Calculated properties

crystal; space group; method; mean imaginary dielectric constant ε₂ due to interband transitions at wavelengths of 800 to 2500 nm
Be₂Lu₃Si₄; C2/m; DFT (r2SCAN); 16